Calculated properties

At the r²SCAN level, tetragonal Nb-Pd-Pt compound Nb₂PdPt₉ in P4/mmm shows a product of resistivity and electron mean free path along the least favourable axis of 30.4 ×10⁻¹⁶ Ω m². According to r²SCAN, tetragonal Sr-Ir-Zn compound Sr₂IrZn₇ in P4̄m2 has a Re(ε) at 633 nm of -12 and an imaginary dielectric function ε2(633 nm) of 13. At the MACE-MPA-0 (machine-learned potential) level, rhombohedral Bi₃SbTe₆ in R3̄m (R3̄m configuration, 0% heteroatomic pairs) (remark: doubtful: it includes the strain energy of another functional's geometry) shows a formation energy of -0.25 eV per atom. At the Boltzmann transport at a constant relaxation time (r2SCAN's bands fitted to HSE06's, with spin-orbit coupling) level, triclinic cesium lithium titanium oxide (Cs₂Li₂TiO₄) in P1̄ shows a conductivity mass for p-type doping of 10²¹ cm⁻³ at 600 K of 8.38 m_e, a S (p-type, 10²¹ cm⁻³, 600 K, constant τ) of 182 μV K⁻¹, an n-type power factor anisotropy at 600 K (best-axis peak over worst-axis value at the same doping) of 3.2, a p-type power factor anisotropy at 600 K (best-axis peak over worst-axis value at the same doping) of 3.2, a Fermi surface complexity factor at an electron concentration of 10²¹ cm⁻³ and 600 K of 0.4 and a p-type Fermi surface complexity factor Nv*K* (10²¹ cm⁻³, 600 K) of 0.3. According to r²SCAN, hexagonal Y-Pt-In compound Y₈PtIn₃ in P6₃mc has a mean Y Bader volume of 19.7 Å³, a mean Pt Bader volume of 42.8 Å³ and a mean In Bader volume of 45.1 Å³. At the r²SCAN level, trigonal Tl-Pb compound TlPb₂ in P3̄m1 shows a total magnetic moment per atom of 0.00 μ_B/atom. At the r²SCAN level, reznitskyite (CaMgVO₄F) shows a hole effective mass perpendicular to the bc plane of 2.6 m_e, a m*h,b of 8.3 m_e and an effective mass of holes in the c direction of 11 m_e. At the r²SCAN level, AgCoSe4 in P2/m shows an ε2^inter(3 eV) of 15 and an ε2^inter(5 eV) of 3.2. At the r2SCAN+U level, tetragonal bismuth plutonium oxide (BiPuO₄) in I4₁/amd shows a plasma frequency of 2.25 eV, a root mean square (RMS) electron velocity on the Fermi surface of 3.17 ×10⁵ m/s, a ρ·λ of 31.8 ×10⁻¹⁶ Ω m², a minimum plasma frequency of 1.44 eV, a plasma frequency along the direction where it is highest of 2.56 eV and a best-axis ρλ of 24.2 ×10⁻¹⁶ Ω m². According to r²SCAN, Zn3Al2S6 in R3 (remark: signs depend on the cell's orientation) has a piezoelectric constant d11 of 0.4 pC/N, a piezoelectric constant d14 of 1.0 pC/N, a piezoelectric constant d15 of -4.6 pC/N, a piezoelectric constant d22 of 0.0 pC/N, a piezoelectric constant d31 of -1.5 pC/N and a piezoelectric constant d33 of 1.8 pC/N. At the r2SCAN+rVV10 shifted to the HSE06 gap level, rhombohedral strontium calcium telluride (Sr₅Ca₃Te₈) in R3̄m shows a calculated E_onset − Eg of 0.86 eV, a photon energy hν at the 10 per micron onset of direct absorption of 3.35 eV, an α_direct at λ = 589 nm of 0.00 per μm and a limiting efficiency of a 0.5-micrometre-thick solar cell based on the direct absorption spectrum of 2.0 %. According to r²SCAN, tetragonal palladium platinum sulfide (Pd₃PtS₄) in P4₂/m has an elastic stiffness constant C11 of 199 GPa, an elastic stiffness constant C12 of 99.5 GPa, an elastic stiffness constant C13 of 98.0 GPa, an elastic stiffness constant C33 of 207 GPa, an elastic stiffness constant C44 of 31.1 GPa and an elastic stiffness constant C66 of 45.0 GPa. At the r2SCANh level, trigonal yttrium scandium nitride (YSc₂N₃) in P3̄m1 shows an average volume per atom of 12.4 Å³ per atom. At the r2SCAN with HSE06 band edges level, an O atom occupying a N lattice site (ON) in orthorhombic BaSiN₂ in Cmce (8f (0, 0.1, 0.42), growth conditions giving the lowest defect formation energy) shows a defect formation energy at mid-gap of 0.49 eV. According to r2SCAN+U, Ni4TiGeO8 in F-43m (at 300 K) has a cubic force at classical thermal amplitudes (% of harmonic) of 16, a 4ph percentage of the scattering rate of heat-carrying modes of 3 and a wave-like tunneling share of κL in percent of 2. According to r2SCAN+rVV10, orthorhombic potassium copper scandium selenide (KCuSc₂Se₄) in Cmcm has a formation energy of -1.59 eV per atom.